Computed values

When the Sc 2p3/2 XPS peak of ordered Sc0.25Ga0.75N (space group No. 8) is calculated with HSE06, the binding energy below the valence band edge is 396.95 eV.
We ran HSE06 on the Si 2p3/2 XPS peak of H-type lanthanum disilicate and found that its binding energy below the valence band edge is 98.18 eV.
When the O 1s XPS peak of scottyite (BaCu2Si2O7) (reference: IrO2, in space group 136) is calculated with r2SCAN, the binding energy below the valence band edge is 529.52 eV, the XPS binding energy shift is -0.48 eV, the initial-state BE shift is -2.57 eV and the screening contribution to the core-level shift is 2.09 eV.
When the O 1s XPS peak of lead sesquioxide (space group No. 14) is calculated with HSE06, the binding energy below the valence band edge is 526.89 eV.